r2SCAN+rVV10 predicts that amorphous In$_{0.56}$Sn$_{0.37}$Ge$_{0.07}$O$_{1.72}$ (remark: a learned potential made the glass) has a harmonic heat capacity (100 K) of 0.162 J/(g K), a harmonic heat capacity (150 K) of 0.238 J/(g K), a harmonic heat capacity (200 K) of 0.296 J/(g K), a harmonic heat capacity (250 K) of 0.340 J/(g K), a harmonic heat capacity (300 K) of 0.371 J/(g K) and a harmonic heat capacity (400 K) of 0.411 J/(g K).
DFT-r2SCAN gives amorphous Fe$_{0.4}$Ni$_{0.4}$B$_{0.2}$ (remark: a learned potential made the glass) a harmonic heat capacity (500 K) of 0.491 J/(g K) and a harmonic heat capacity (600 K) of 0.499 J/(g K).
DFT-r2SCAN predicts that amorphous Fe$_{0.52}$Co$_{0.23}$P$_{0.25}$ (remark: a learned potential made the glass) has a harmonic heat capacity (500 K) of 0.476 J/(g K) and a harmonic heat capacity (600 K) of 0.482 J/(g K).
r2SCAN+rVV10 predicts that amorphous Al$_{0.76}$B$_{0.18}$Si$_{0.06}$O$_{1.53}$ (remark: a learned potential made the glass) has a harmonic heat capacity (500 K) of 1.04 J/(g K) and a harmonic heat capacity (600 K) of 1.11 J/(g K).
r2SCAN+rVV10 predicts that amorphous SiBO$_{x}$N$_{y}$ (Si:B = 92:8, O:N = 40:60) (remark: a learned potential made the glass) has a harmonic heat capacity (100 K) of 0.193 J/(g K), a harmonic heat capacity (150 K) of 0.345 J/(g K), a harmonic heat capacity (200 K) of 0.484 J/(g K), a harmonic heat capacity (250 K) of 0.606 J/(g K), a harmonic heat capacity (300 K) of 0.710 J/(g K) and a harmonic heat capacity (400 K) of 0.869 J/(g K).
r2SCAN+rVV10 predicts that amorphous Nb$_{0.35}$Ti$_{0.35}$Zr$_{0.3}$O$_{2.175}$ (remark: a learned potential made the glass) has a harmonic heat capacity (100 K) of 0.203 J/(g K), a harmonic heat capacity (150 K) of 0.319 J/(g K), a harmonic heat capacity (200 K) of 0.409 J/(g K), a harmonic heat capacity (250 K) of 0.476 J/(g K), a harmonic heat capacity (300 K) of 0.526 J/(g K) and a harmonic heat capacity (400 K) of 0.590 J/(g K).
r2SCAN+rVV10 gives amorphous Sn$_{0.79}$In$_{0.21}$O$_{1.9}$ (remark: a learned potential made the glass) a harmonic heat capacity (500 K) of 0.436 J/(g K) and a harmonic heat capacity (600 K) of 0.450 J/(g K).
r2SCAN+rVV10 gives amorphous Si$_{0.76}$N$_{0.24}$ (2.615 g/cc) (remark: a learned potential made the glass) a harmonic heat capacity (100 K) of 0.248 J/(g K), a harmonic heat capacity (150 K) of 0.410 J/(g K), a harmonic heat capacity (200 K) of 0.540 J/(g K), a harmonic heat capacity (250 K) of 0.639 J/(g K), a harmonic heat capacity (300 K) of 0.713 J/(g K) and a harmonic heat capacity (400 K) of 0.812 J/(g K).
r2SCAN+rVV10 predicts that amorphous Si50B45Al5 oxide (remark: a learned potential made the glass; the cells have voids) has a harmonic heat capacity (500 K) of 1.06 J/(g K) and a harmonic heat capacity (600 K) of 1.14 J/(g K).
r2SCAN+rVV10 predicts that amorphous B–C–H (78 at.% B, 13 at.% C and 9 at.% H, 2.095 g/cc) (remark: a learned potential made the glass) has a harmonic heat capacity (100 K) of 0.167 J/(g K), a harmonic heat capacity (150 K) of 0.395 J/(g K), a harmonic heat capacity (200 K) of 0.660 J/(g K), a harmonic heat capacity (250 K) of 0.918 J/(g K), a harmonic heat capacity (300 K) of 1.15 J/(g K) and a harmonic heat capacity (400 K) of 1.51 J/(g K).
r2SCAN+rVV10 gives amorphous SiZrO$_{x}$N$_{y}$ (Si:Zr = 82:18, O:N = 33:67) (remark: a learned potential made the glass) a harmonic heat capacity (100 K) of 0.177 J/(g K), a harmonic heat capacity (150 K) of 0.306 J/(g K), a harmonic heat capacity (200 K) of 0.421 J/(g K), a harmonic heat capacity (250 K) of 0.520 J/(g K), a harmonic heat capacity (300 K) of 0.602 J/(g K) and a harmonic heat capacity (400 K) of 0.724 J/(g K).
r2SCAN+rVV10 predicts that amorphous Si67P20Zr13 oxide (remark: a learned potential made the glass) has a harmonic heat capacity (100 K) of 0.250 J/(g K), a harmonic heat capacity (150 K) of 0.384 J/(g K), a harmonic heat capacity (200 K) of 0.496 J/(g K), a harmonic heat capacity (250 K) of 0.590 J/(g K), a harmonic heat capacity (300 K) of 0.668 J/(g K) and a harmonic heat capacity (400 K) of 0.786 J/(g K).
DFT-r2SCAN gives amorphous Co66B28W6 (remark: a learned potential made the glass) a harmonic heat capacity (100 K) of 0.191 J/(g K), a harmonic heat capacity (150 K) of 0.277 J/(g K), a harmonic heat capacity (200 K) of 0.332 J/(g K), a harmonic heat capacity (250 K) of 0.369 J/(g K), a harmonic heat capacity (300 K) of 0.393 J/(g K) and a harmonic heat capacity (400 K) of 0.423 J/(g K).
r2SCAN+rVV10 gives amorphous C–H (56 at.% C and 44 at.% H, 2.476 g/cc) (remark: a learned potential made the glass; the glass is under strong stress) a harmonic heat capacity (100 K) of 0.0992 J/(g K), a harmonic heat capacity (150 K) of 0.236 J/(g K), a harmonic heat capacity (200 K) of 0.404 J/(g K), a harmonic heat capacity (250 K) of 0.595 J/(g K), a harmonic heat capacity (300 K) of 0.799 J/(g K) and a harmonic heat capacity (400 K) of 1.21 J/(g K).
r2SCAN+rVV10 predicts that amorphous C$_{0.81}$Si$_{0.19}$ (2.140 g/cc) (remark: a learned potential made the glass) has a harmonic heat capacity (500 K) of 1.14 J/(g K) and a harmonic heat capacity (600 K) of 1.25 J/(g K).
DFT-r2SCAN predicts that amorphous Ti$_{0.69}$Al$_{0.25}$B$_{0.06}$ (remark: a learned potential made the glass; some cells are partly ordered) has a harmonic heat capacity (500 K) of 0.590 J/(g K) and a harmonic heat capacity (600 K) of 0.598 J/(g K).